First-principles data

Li2Co2GeO5 [Cc] by r²SCAN+U => volume of the unit cell 445.6 Å³, number of formula units Z 4, volume per atom 11.14 Å³
SnPb3CGe3 [Amm2] by MACE-MPA-0 (machine-learned potential) => volume of the unit cell (Z = 2) 441.9 Å³, volume per atom 27.62 Å³
Si5GeN8 [Cc] by DFT (PBEsol) => volume of the unit cell 605.3 Å³, number of formula units Z 4, volume per atom 10.81 Å³
NbSnS2Se2 [P-3m1] by r²SCAN+rVV10 => volume of the unit cell 135.3 Å³, number of formula units Z 1
Li2YInO4 [I-4m2] by r2SCAN meta-GGA => volume of the unit cell (16 atoms) 187.2 Å³, volume per atom 11.70 Å³
cadmium diiodide (CdI2) [R3m] by PBE+D3 => volume of the unit cell (hexagonal axes) 1954 Å³, number of formula units Z 18
AgHg2BSe4 [Pmn21] by r²SCAN+rVV10 => volume of the unit cell (Z = 2) 377.8 Å³
Cu2AuVSe4 [P-42c] by r2SCAN meta-GGA => volume of the unit cell 374.4 Å³, number of formula units Z 2, volume per atom 23.40 Å³
MnZr3N5 [C2/m] by r2SCAN meta-GGA => volume of the unit cell (Z = 8) 827.3 Å³
Ta2GaN [P63/mmc] by r2SCAN meta-GGA => volume of the unit cell 109.0 Å³, number of atoms in the cell 8
MgNi2O3 [P-3m1] by rigid-ion Morse (force field) => volume of the unit cell (Z = 1) 55.81 Å³
Mg2ZnY2Mn [I4mm] by HSE06 hybrid DFT => volume of the unit cell (Z = 4) 563.6 Å³, volume per atom 23.48 Å³
LiAgIn2Te4 [I-4] by HSE06+D3 => volume of the unit cell 504.6 Å³, number of formula units Z 2, volume per atom 31.54 Å³
In2Te [C2/m] by HSE06 hybrid DFT (remark: doubtful) => volume of the unit cell (12 atoms) 372.5 Å³
Sc2NbC2 [P3m1] by r²SCAN+rVV10 => volume of the unit cell (15 atoms) 218.4 Å³
Zn2SeTe [P3m1] by MACE-MPA-0 (machine-learned potential) => volume of the unit cell 106.9 Å³, number of formula units Z 1
NaInSe2 [P-3m1] by r2SCAN meta-GGA => volume of the unit cell (Z = 1) 96.67 Å³, volume per atom 24.17 Å³
MnFePt6 [P4/mmm] by DFT (PBEsol) => volume of the unit cell 115.3 Å³, number of formula units Z 1
Pd3Cu [P63/mmc] by r²SCAN+rVV10 => volume of the unit cell (Z = 2) 112.3 Å³
SrZr4(AsO4)6 [R-3] by r2SCAN meta-GGA => volume of the unit cell (hexagonal axes, 105 atoms) 1684 Å³
PbGeSiN4 [Pm] by PET-OMAD-S+D3(BJ) (machine-learned potential) => volume of the unit cell 176.4 Å³, number of atoms in the cell 14
Zr3SnSi [Cmmm] by TM => volume of the unit cell (Z = 4) 407.5 Å³
BeGeSb2 [R3m] by DFT-LDA => volume of the unit cell (hexagonal axes, 12 atoms) 290.2 Å³
half-Heusler ScNiBi [F-43m] by r²SCAN+rVV10 => volume of the unit cell 236.8 Å³, number of formula units Z 4